DFT results

Crystal & Method & Remark & Result & observed \\
\hline
In0.1875Al0.8125As0.25Sb0.75/Ga0.0625Al0.9375Sb heterojunction on a (110) GaSb substrate & HSE06+SOC & - & hole barrier from the first layer into the second -0.106 eV; computed first layer's gap 1.466 eV; computed second layer's gap 1.399 eV & - \\
InSb/CdTe0.6875Se0.3125 heterojunction on a (110) InSb substrate & HSE06+SOC & - & hole barrier from the first layer into the second 0.786 eV; computed first layer's gap 0.077 eV; computed second layer's gap 0.981 eV & - \\
Al0.4375In0.5625P/GaP0.4375As0.5625 heterojunction on a (110) GaAs substrate & HSE06+SOC & - & hole barrier from the first layer into the second -0.525 eV; computed first layer's gap 2.103 eV; computed second layer's gap 1.591 eV & - \\
K0.5Ag0.5Nb0.5Sb0.5O3/KNbO3 on SrTiO3(001) & a dielectric-dependent hybrid+SOC & - & hole barrier from the first layer into the second 0.035 eV; computed first layer's gap 4.047 eV; computed second layer's gap 2.983 eV & - \\
β-Al0.25In0.5Ga1.25O3/β-AlGaO3 heterojunction on a (010) β-Ga2O3 substrate & a dielectric-dependent hybrid+SOC & this method failed a lab check: barrier for holes & hole barrier from the first layer into the second 0.136 eV & - \\
Mg0.3125Zn0.6875O/Mg0.25Cd0.125Zn0.625O on GaN(0001) & HSE06+SOC & this method failed a lab check: barrier for holes & hole barrier from the first layer into the second -0.0485 eV & - \\
Ga0.875Al0.125N/Ga0.3125Al0.6875N heterojunction on a (0001) GaN substrate & HSE06+SOC & this method failed a lab check: barrier for holes & hole barrier from the first layer into the second 0.298 eV & - \\
BiScO3/AgNbO3 heterojunction on a (001) AgNbO3 substrate & a dielectric-dependent hybrid+SOC & - & hole barrier from the first layer into the second 0.0663 eV; computed first layer's gap 3.61 eV; computed second layer's gap 2.26 eV & - \\
Al0.3125Ga0.6875Sb/In0.1875Al0.8125As0.5625Sb0.4375 on GaSb(001) & HSE06+SOC & - & hole barrier from the first layer into the second 0.476 eV; computed first layer's gap 0.984 eV; computed second layer's gap 1.355 eV & - \\
BaSnO3/LaYO3 heterojunction on a (001) BaSnO3 substrate & a dielectric-dependent hybrid+SOC & - & hole barrier from the first layer into the second -0.557 eV; computed first layer's gap 3.031 eV; computed second layer's gap 6.851 eV & - \\
β-Ga2O3/β-AlGaO3 heterojunction on a (−201) β-AlGaO3 substrate & a dielectric-dependent hybrid+SOC & this method failed a lab check: barrier for holes & hole barrier from the first layer into the second 0.221 eV & - \\
LaAl0.25In0.75O3/CaHfO3 on CaHfO3(001) & a dielectric-dependent hybrid+SOC & - & hole barrier from the first layer into the second 0.754 eV; computed first layer's gap 5.331 eV; computed second layer's gap 6.698 eV & - \\
Pb0.5Sr0.5SnO3/LaSc0.5Al0.5O3 heterojunction on a (001) GdScO3 substrate & a dielectric-dependent hybrid+SOC & - & hole barrier from the first layer into the second 0.419 eV; computed first layer's gap 3.392 eV; computed second layer's gap 6.295 eV & - \\
β-Al0.5In0.5GaO3/β-Al0.5In0.25Ga1.25O3 on β-Ga2O3(010) & a dielectric-dependent hybrid+SOC & this method failed a lab check: barrier for holes & hole barrier from the first layer into the second 0.134 eV & - \\
Ca0.5Sr0.5SnO3/K0.5Ag0.5Ta0.5Nb0.5O3 heterojunction on a (001) KTaO3 substrate & a dielectric-dependent hybrid+SOC & - & hole barrier from the first layer into the second -0.957 eV; computed first layer's gap 4.670 eV; computed second layer's gap 3.101 eV & - \\
CdS/GaSb0.5As0.5 heterojunction on a (110) InP substrate & HSE06+SOC & - & hole barrier from the first layer into the second -1.796 eV; computed first layer's gap 2.087 eV; computed second layer's gap 0.726 eV & - \\
ZnSe/Ge heterojunction on a (110) GaAs substrate & HSE06+SOC & - & hole barrier from the first layer into the second -1.555 eV; computed first layer's gap 2.318 eV; computed second layer's gap 0.711 eV & the interface of Ge with ZnSe: valence band offset = 1.4 eV (in size, no intralayer) \\
In0.1875Ga0.8125As0.25Sb0.75/In0.5Al0.125Ga0.375As0.6875Sb0.3125 heterojunction on a (001) In0.5Ga0.5As substrate & HSE06+SOC & - & hole barrier from the first layer into the second 0.358 eV; computed first layer's gap 0.460 eV & - \\
β-Ga1.75Al0.25O3/β-Ga1.75In0.25O3 heterojunction on a (010) β-Ga1.75In0.25O3 substrate & a dielectric-dependent hybrid+SOC & this method failed a lab check: barrier for holes & hole barrier from the first layer into the second 0.104 eV & - \\
β-Al0.75In0.5Ga0.75O3/β-Ga1.75Al0.25O3 heterojunction on a (001) β-Ga2O3 substrate & a dielectric-dependent hybrid+SOC & this method failed a lab check: barrier for holes & hole barrier from the first layer into the second 0.116 eV & - \\
Al0.125Ga0.875N/Al0.5Ga0.5N on Al0.4375Ga0.5625N(0001) & HSE06+SOC & this method failed a lab check: barrier for holes & hole barrier from the first layer into the second 0.318 eV & - \\
Ga0.25Al0.75N/Al0.875In0.125N heterojunction on a (10−10) AlN substrate & HSE06+SOC & this method failed a lab check: barrier for holes & hole barrier from the first layer into the second 0.006 eV & - \\
ZnO/Zn0.8125Mg0.1875O heterojunction on a (10−10) In0.25Al0.75N substrate & HSE06+SOC & this method failed a lab check: barrier for holes & hole barrier from the first layer into the second 0.135 eV & - \\
Mg0.875Hg0.125S/Ga0.8125In0.1875P heterojunction on a (110) GaAs substrate & HSE06+SOC & - & hole barrier from the first layer into the second -1.680 eV; computed first layer's gap 3.422 eV; computed second layer's gap 1.911 eV & - \\
MgS0.3125Se0.125Te0.5625/In0.4375Ga0.5625P0.3125Sb0.6875 on GaSb(110) & HSE06+SOC & - & hole barrier from the first layer into the second -1.576 eV; computed first layer's gap 2.856 eV; computed second layer's gap 0.393 eV & - \\
NaSbO3/BiGa0.25Al0.75O3 heterojunction on a (001) BiGa0.25Al0.75O3 substrate & a dielectric-dependent hybrid+SOC & - & hole barrier from the first layer into the second -1.875 eV; computed first layer's gap 4.002 eV; computed second layer's gap 3.081 eV & - \\
β-Al0.5In0.5GaO3/β-AlGaO3 on β-Ga2O3(001) & a dielectric-dependent hybrid+SOC & this method failed a lab check: barrier for holes & hole barrier from the first layer into the second 0.305 eV & - \\
GaN/AlN heterojunction on a (0001) Al0.9375Ga0.0625N substrate & HSE06+SOC & this method failed a lab check: barrier for holes & hole barrier from the first layer into the second 0.867 eV & the interface of GaN with AlN: valence band offset = 0.57 eV (in size, listed as AlN/GaN, c-sapphire substrate) \\
Hg0.125Zn0.6875Cd0.1875S/Ge on Ge(110) & HSE06+SOC & - & hole barrier from the first layer into the second -1.921 eV; computed first layer's gap 2.281 eV; computed second layer's gap 0.716 eV & - \\
β-In0.25Ga1.75O3/β-Al1.5In0.5O3 on β-Al1.5In0.5O3(−201) & a dielectric-dependent hybrid+SOC & this method failed a lab check: barrier for holes & hole barrier from the first layer into the second 0.209 eV & - \\
β-AlGaO3/β-Ga0.75Al1.25O3 heterojunction on a (−201) β-Al0.25Ga1.75O3 substrate & a dielectric-dependent hybrid+SOC & this method failed a lab check: barrier for holes & hole barrier from the first layer into the second 0.108 eV & - \\
InP0.6875As0.3125/Zn0.8125Mg0.1875Se0.4375Te0.5625 heterojunction on a (110) InP substrate & HSE06+SOC & - & hole barrier from the first layer into the second 0.198 eV; computed first layer's gap 1.043 eV; computed second layer's gap 1.972 eV & - \\